Pm-3m ZrRh3(100)/Imma Zn2SnO4(001) [spinel (100)] junction by r²SCAN+rVV10 (remark: this method failed a lab check: work of separation) => work per unit area to separate the interface into two free surfaces 2.41 J/m²
Ba3Pt4Al4 (001) [Cmcm], outermost layer a half layer of Ba, subsurface Pt by r²SCAN => electron work function 2.16 eV
InGa2Al2P5 [I-4m2] by PBEsol => elastic stiffness constant C13 61.30 GPa, elastic stiffness constant C33 122.5 GPa, elastic stiffness constant C44 57.27 GPa, Poisson's ratio (Hill) 0.268, Vickers hardness (empirical model) 6.750 GPa, longitudinal acoustic velocity (polycrystalline average) 6.246 km s⁻¹
LaNi12B6 [Cmc21] by r²SCAN => ε′(633 nm) -3.9, imaginary relative permittivity (2nk) at 633 nm 19
Sr2MnPtO6 [I4/m] by r²SCAN+U => Js 0.33 T, spin polarisation P(EF) -18 %
Cs2MoBrCl6 [P-1] by HSE06 => maximum absolute local magnetic moment on Mo (atomic-sphere integration) 1.29 μ_B, maximum absolute local magnetic moment on Br (atomic-sphere integration) 0.54 μ_B, maximum absolute local magnetic moment on Cl (atomic-sphere integration) 0.10 μ_B
HfZr3CN3 [P3m1] by r²SCAN => room-temperature resistivity 26.2 micro-ohm cm
CoAuS2 [R-3m] by HSE06 => computed band gap 1.29 eV